{"formula": "half-Heusler ZrCoBi", "xc": "DFT (PBEsol)", "conventional cell volume (Z = 4) [Å³]": 231.5, "volume per atom [Å³]": 19.29}
{"formula": "Cs2AgAuCl6", "sg": "I4cm", "xc": "r2SCAN+rVV10", "volume of the unit cell (40 atoms) [Å³]": 1172}
{"formula": "haydeeite (Cu3Mg(OH)6Cl2)", "xc": "r2SCAN+D4", "unit cell volume [Å³]": 190.8, "number of formula units Z": 1}
{"formula": "Li31Zr16N31", "sg": "Cm", "xc": "DFT (r2SCAN)", "cell volume (Z = 2) [Å³]": 1619, "volume per atom [Å³]": 10.38}
{"formula": "Zr5Pb3As", "sg": "P63/mcm", "xc": "DFT (r2SCAN)", "conventional cell volume (18 atoms) [Å³]": 400.5}
{"formula": "tetragonal K1 Na2 Ni1 O2", "sg": "I4/mmm", "xc": "r2SCAN-L", "unit cell volume (12 atoms) [Å³]": 193.4, "volume per atom [Å³]": 16.11}
{"formula": "cubic Ba2 Ni1 O6 Re1", "sg": "Fm-3m", "xc": "CHGNet 0.3.0 (machine-learned potential)", "unit-cell volume [Å³]": 543.1, "number of atoms in the cell": 40, "volume per atom [Å³]": 13.58}
{"formula": "orthorhombic Ag2 Ba1 Te2", "sg": "Pnma", "xc": "DFT (r2SCAN)", "unit cell volume (20 atoms) [Å³]": 607.6, "volume per atom [Å³]": 30.38}
{"formula": "orthorhombic Nb3 Pt1 Ta2", "sg": "Cmmm", "xc": "hybrid DFT (HSE06)", "cell volume V [Å³]": 207.6, "number of atoms in the cell": 12, "volume per atom [Å³]": 17.30}
{"formula": "Li4Mg3ZnAs4", "sg": "P-43m", "xc": "DFT (PBEsol)", "cell volume [Å³]": 225.8, "number of atoms in the cell": 12, "volume per atom [Å³]": 18.82}
{"formula": "FeB-type lanthanum monosilicide", "xc": "DFT-LDA", "unit-cell volume (8 atoms) [Å³]": 194.0}
{"formula": "tetragonal F1 I1 Pb1", "sg": "P4/nmm", "xc": "rev-vdW-DF2", "volume of the conventional unit cell (6 atoms) [Å³]": 165.1, "volume per atom [Å³]": 27.52}